Computed values

Task: estimate the r²SCAN result for Al2Co in #227.
Answer: gravimetric F2 uptake in the first step 50.5 %